Computed values

tetragonal Sr-Pt-Bi compound SrPt2Bi2 [P4/nmm]
functional: r2SCAN+rVV10
average QTAIM atomic volume of Sr: 20.3 Å^3
average QTAIM atomic volume of Pt: 27.3 Å^3
average QTAIM atomic volume of Bi: 25.8 Å^3

trigonal LaTiSbO6 [P312]
functional: r2SCAN
average QTAIM atomic volume of La: 19.3 Å^3
average QTAIM atomic volume of Ti: 6.8 Å^3
average QTAIM atomic volume of Sb: 8.9 Å^3
average QTAIM atomic volume of O: 14.6 Å^3

LaIr4In2Ge4 [I-42m]
functional: r2SCAN
average QTAIM atomic volume of La: 21.6 Å^3
average QTAIM atomic volume of Ir: 21.6 Å^3
average QTAIM atomic volume of In: 18.7 Å^3
average QTAIM atomic volume of Ge: 16.4 Å^3

Ti6MnTe2 [P-62m]
functional: r2SCAN
average QTAIM atomic volume of Ti: 13.0 Å^3
average QTAIM atomic volume of Mn: 22.6 Å^3
average QTAIM atomic volume of Te: 29.1 Å^3

orthorhombic cobalt tantalum selenide CoTaSe4 [Pmn21]
functional: r2SCAN+rVV10
average QTAIM atomic volume of Co: 10.3 Å^3
average QTAIM atomic volume of Ta: 12.9 Å^3
average QTAIM atomic volume of Se: 25.5 Å^3

monoclinic rubidium indium oxide RbInO [C2/m]
functional: r2SCAN+rVV10
average QTAIM atomic volume of Rb: 26.7 Å^3
average QTAIM atomic volume of In: 30.9 Å^3
average QTAIM atomic volume of O: 15.4 Å^3

tetragonal Cs2AtBr7 [I4/mmm]
functional: r2SCAN+rVV10
average QTAIM atomic volume of Cs: 46.5 Å^3
average QTAIM atomic volume of At: 28.2 Å^3
average QTAIM atomic volume of Br: 40.8 Å^3

orthorhombic CaBi2O(BO3)2 [Pnma]
functional: r2SCAN+rVV10
average QTAIM atomic volume of Ca: 11.4 Å^3
average QTAIM atomic volume of Bi: 18.4 Å^3
average QTAIM atomic volume of B: 1.6 Å^3
average QTAIM atomic volume of O: 14.1 Å^3

tetragonal Li-Ba-Al-Bi compound LiBaAlBi2 [I-4m2]
functional: r2SCAN+rVV10
average QTAIM atomic volume of Li: 3.8 Å^3
average QTAIM atomic volume of Ba: 30.1 Å^3
average QTAIM atomic volume of Al: 15.9 Å^3
average QTAIM atomic volume of Bi: 48.7 Å^3

YPd4As2 [P42/mnm]
functional: r2SCAN
average QTAIM atomic volume of Y: 15.7 Å^3
average QTAIM atomic volume of Pd: 16.9 Å^3
average QTAIM atomic volume of As: 18.2 Å^3

rhombohedral calcium aluminum silicide Ca2Al3Si [R-3m]
functional: r2SCAN
average QTAIM atomic volume of Ca: 14.2 Å^3
average QTAIM atomic volume of Al: 20.7 Å^3
average QTAIM atomic volume of Si: 30.5 Å^3

TiCuAuZn [F-43m]
functional: r2SCAN
average QTAIM atomic volume of Ti: 10.0 Å^3
average QTAIM atomic volume of Cu: 14.4 Å^3
average QTAIM atomic volume of Au: 21.9 Å^3
average QTAIM atomic volume of Zn: 12.6 Å^3

orthorhombic potassium zirconium selenide KZr2Se6 [Immm]
functional: r2SCAN+rVV10
average QTAIM atomic volume of K: 21.2 Å^3
average QTAIM atomic volume of Zr: 13.2 Å^3
average QTAIM atomic volume of Se: 28.5 Å^3

Cs2ZrO3 [Cmcm]
functional: r2SCAN
average QTAIM atomic volume of Cs: 33.0 Å^3
average QTAIM atomic volume of Zr: 11.6 Å^3
average QTAIM atomic volume of O: 17.7 Å^3

Nb2VSe6 [P-1]
functional: r2SCAN+rVV10
average QTAIM atomic volume of Nb: 13.2 Å^3
average QTAIM atomic volume of V: 10.5 Å^3
average QTAIM atomic volume of Se: 28.0 Å^3

monoclinic Rb3Sr2SbO6 [C2/m]
functional: r2SCAN
average QTAIM atomic volume of Rb: 24.0 Å^3
average QTAIM atomic volume of Sr: 17.2 Å^3
average QTAIM atomic volume of Sb: 9.8 Å^3
average QTAIM atomic volume of O: 16.0 Å^3

cubic cesium tungsten bromide Cs2WBr6 [Fm-3m]
functional: r2SCAN+U+rVV10
average QTAIM atomic volume of Cs: 36.5 Å^3
average QTAIM atomic volume of W: 14.4 Å^3
average QTAIM atomic volume of Br: 36.1 Å^3

La2AlSn [P21/m]
functional: r2SCAN
average QTAIM atomic volume of La: 27.6 Å^3
average QTAIM atomic volume of Al: 29.1 Å^3
average QTAIM atomic volume of Sn: 40.2 Å^3

rhombohedral cadmium manganese chloride CdMn3Cl8 [R-3m]
functional: r2SCAN+U+rVV10
average QTAIM atomic volume of Cd: 15.5 Å^3
average QTAIM atomic volume of Mn: 11.3 Å^3
average QTAIM atomic volume of Cl: 28.7 Å^3

monoclinic V-Co-Ni compound VCo2Ni8 [C2/m]
functional: r2SCAN
average QTAIM atomic volume of V: 9.0 Å^3
average QTAIM atomic volume of Co: 10.4 Å^3
average QTAIM atomic volume of Ni: 11.0 Å^3

tetragonal potassium silver cobalt bromide KAgCoBr4 [I-4]
functional: r2SCAN+U+rVV10
average QTAIM atomic volume of K: 21.5 Å^3
average QTAIM atomic volume of Ag: 22.6 Å^3
average QTAIM atomic volume of Co: 15.8 Å^3
average QTAIM atomic volume of Br: 38.0 Å^3

tetragonal ordered Ti2Ga0.5Al0.5 [P4/mmm]
functional: r2SCAN
average QTAIM atomic volume of Ga: 20.8 Å^3
average QTAIM atomic volume of Al: 21.0 Å^3

cubic Cs2AgInAt6 [Fm-3m]
functional: r2SCAN+rVV10
average QTAIM atomic volume of Cs: 43.0 Å^3
average QTAIM atomic volume of Ag: 20.8 Å^3
average QTAIM atomic volume of In: 20.1 Å^3
average QTAIM atomic volume of At: 52.8 Å^3

monoclinic copper indium oxide Cu2In2O5 [P2/c]
functional: r2SCAN+U
average QTAIM atomic volume of Cu: 10.6 Å^3
average QTAIM atomic volume of In: 11.8 Å^3
average QTAIM atomic volume of O: 12.5 Å^3